Simulation summary

PtCu$_{2}$F$_{6}$ (C2/c, no. 15) by r2SCAN+rVV10 → cell volume V 444.6 Å³, number of atoms in the cell 36
SrCu4As2 (R-3m) by PBE → cell volume V (hexagonal axes, Z = 3) 362.9 Å³
InBi$_{4}$Se$_{7}$ (P$\bar{3}$m1, no. 164) by r2SCAN+rVV10 → cell volume V 340.3 Å³, number of formula units Z 1
SnBr$_{2}$ (P$\bar{3}$m1, no. 164) by r2SCAN+rVV10 → cell volume V 101.4 Å³, number of formula units Z 1
AlV$_{4}$InO$_{8}$ (C2/m, no. 12) by PBE+U → cell volume V 639.0 Å³, number of formula units Z 4
ZrSeS (P-4m2) by N12 → cell volume V (24 atoms) 574.0 Å³
Zr$_{2}$SrBaO$_{6}$ (Fm$\bar{3}$m, no. 225) by SevenNet-0 (machine-learned potential) → cell volume V (40 atoms) 604.1 Å³
SnHgAg$_{2}$Te$_{4}$ (I$\bar{4}$2m, no. 121) by PBEsol → cell volume V 525.9 Å³, number of formula units Z 2, volume per atom 32.87 Å³
SnRu$_{3}$Nb$_{3}$GeSi$_{2}$ (Pm, no. 6) by r²SCAN → cell volume V (10 atoms) 171.1 Å³
WN (P6$_{3}$/mmc, no. 194) by PBE → cell volume V 40.44 Å³, number of atoms in the cell 4
Ti$_{2}$CSn MAX phase (P6$_{3}$/mmc, no. 194) by MACE-MPA-0 (machine-learned potential) → cell volume V (8 atoms) 120.3 Å³
SnGeS2 (P21/c) by r2SCAN+rVV10 → cell volume V (16 atoms) 365.9 Å³
InCu$_{4}$Re (F$\bar{4}$3m, no. 216) by r²SCAN → cell volume V (Z = 4) 318.3 Å³
Al$_{20}$V$_{2}$La (Fd$\bar{3}$m, no. 227) by MS2 → cell volume V (184 atoms) 3040 Å³
FeMn$_{3}$BaF$_{11}$ (C2, no. 5) by r²SCAN → cell volume V 921.6 Å³, number of formula units Z 4
Pb3SSe2 (P-3m1) by PBEsol → cell volume V (6 atoms) 164.8 Å³